First-principles data

Crystal	Symmetry	Case	Functional	Remark	Result
Zr5Sn3Si	P63/mcm	(0001) surface, ending in ZrSi (out of Zr2Si) over Zr3Sn3 and, on the other side, ending in Zr (out of Zr2Si) over Zr3Sn3	r²SCAN	-	average surface energy 1.73 J m⁻²; mean surface stress (fxx + fyy)/2 (tension positive) 0.9 N/m
interface of PbZrO3 with BaZr0.25Hf0.75O3 (substrate: PbSnO3(001))	-	-	a dielectric-dependent hybrid + spin-orbit coupling	this method failed a lab check: barrier for electrons	conduction band offset of BaZr0.25Hf0.75O3 with respect to PbZrO3 0.924 eV
HfS3	Cmcm, orthorhombic	point defect P_{S}, 8g site at (0.2, 0.91, 0.25), under growth conditions most favorable to the defect	r2SCAN+rVV10 with HSE06 band edges	further charges may be stable	formation energy (charge +3, Fermi level at VBM) 1.05 eV; formation energy (charge +2, Fermi level at VBM) 1.32 eV; formation energy (charge +1, Fermi level at VBM) 1.48 eV; formation energy (charge 0, Fermi level at VBM) 2.15 eV; formation energy (charge -1, Fermi level at VBM) 3.28 eV
As2LaMgNi2	P-3m1, trigonal	-	GGA-PBEsol	-	atomic volume 16.9 Å^3/atom